Simulation summary

r²SCAN+rVV10 predicts that vacancy-ordered double perovskite SnCs₂Cl₆ (300 K) has a phonon frequency below which 50% of the heat is carried of 29 cm⁻¹ and a phonon frequency below which 90% of the heat is carried of 63 cm⁻¹.
DFT-r2SCAN predicts that GaPdAu₂ in Fmmm, No. 69 has a D(E_F) of 0.31 per eV per atom.
DFT-r2SCAN gives Ag₄Mg₂Sc₃ in P3̄m1, No. 164 an average interband ε₂ between 800 and 2500 nm of 39.
DFT-HSE06 gives SnCdAsSb in R3m, No. 160 (remark: doubtful: it includes the strain energy of another functional's geometry) a heat of formation of -0.12 eV/atom.
DFT-r2SCAN gives Pd₂FeMn in Cmmm, No. 65 a magnetization M of 0.00 μB/atom.
DFT-r2SCAN predicts that HfCuO₃ in Cc, No. 9 has a magnetization M of 0.00 μB/atom.
DFT-r2SCAN gives Ga₅Ir₆Mg in Cmmm, No. 65 a ⟨V_Bader⟩(Mg) of 4.6 Å^3, a ⟨V_Bader⟩(Ir) of 18.8 Å^3 and a ⟨V_Bader⟩(Ga) of 9.8 Å^3.
DFT-r2SCAN gives Al₃GaAu₂ in P4̄m2, No. 115 a density of states at the Fermi level with spin-orbit coupling of 0.27 per eV per atom.